{"formula": "La5ScIn6", "sg": "Immm, #71", "xc": "r2SCAN meta-GGA", "incompressibility [GPa]": 53}